crystal & space group & case & theory & remark & result \\
\hline
Ta₂Co₂AlSb(110) & I4̄2d & 10.2 Å film & r²SCAN & - & average nearest-neighbor distance 2.437 Å; distance between the top and bottom atomic planes of the slab 8.793 Å; shortest interatomic contact 2.382 Å \\
4H-SiC & - & boron at the carbon position complexed with scandium at the silicon position & HSE & B_C–Sc_Si(+3) can rearrange into a lower defect; B_C–Sc_Si(+3) has rearranged away from the named sites; B_C–Sc_Si can rearrange into a lower defect & net spin moment at charge +3 1 μ_B \\